Simulation summary

## MgTi2Rh3 (space group P4/mmm)
r2SCAN results
unit-cell volume: 88.84 Å³
number of atoms in the cell: 6
volume per atom: 14.81 Å³

## Ga3AlP4 (space group Pmm2)
GFN1-xTB (tight binding) results
unit-cell volume: 177.7 Å³
number of formula units Z: 1

## YTiN (space group Pmmn)
r2SCAN results
unit-cell volume: 410.6 Å³
number of atoms in the cell: 24

## AgIn4AlSe8 (space group P-42m)
PBEsol results
unit-cell volume: 382.1 Å³
number of atoms in the cell: 14
volume per atom: 27.29 Å³

## ordered Sn0.4Si0.1Ge0.5 (space group Cm)
PBEsol results
unit-cell volume (20 atoms): 537.6 Å³

## Ga3AlSbAs3 (space group P3m1)
r2SCANh results
unit-cell volume (8 atoms): 192.7 Å³

## aluminium tribromide (space group P21/c)
OFR2 results
unit-cell volume (Z = 4): 518.4 Å³

## BaV6O11 (space group P63/mmc)
PBE results
unit-cell volume: 392.0 Å³
number of formula units Z: 2

## C5Ge3Si2 (space group R3m)
GFN1-xTB (tight binding) results
remark: doubtful: it relaxed to a cell whose proportions differ from the given one's by over 8%
unit-cell volume (hexagonal axes): 373.2 Å³
number of formula units Z: 3

## CoAuSe2Br4 (space group C2/c)
r2SCAN+rVV10 results
unit-cell volume (32 atoms): 829.4 Å³
volume per atom: 25.92 Å³

## lead zirconate titanate 50/50 (space group P4mm)
PBEsol+U results
unit-cell volume (10 atoms): 134.2 Å³

## PbCdSn2Se2S2 (space group C2/m)
LDA results
unit-cell volume (Z = 2): 388.0 Å³

## ZrTaC2 (space group P4/nmm)
r2SCAN results
unit-cell volume: 96.08 Å³
number of formula units Z: 2

## K4Ta5W10N20 (space group Amm2)
r2SCAN+rVV10 results
unit-cell volume: 902.5 Å³
number of atoms in the cell: 78
volume per atom: 11.57 Å³

## LiBa3N (space group P63/mmc)
r2SCAN results
unit-cell volume (10 atoms): 411.1 Å³

## Ba2Li2STeF2 (space group P4mm)
PBEsol results
unit-cell volume (8 atoms): 173.7 Å³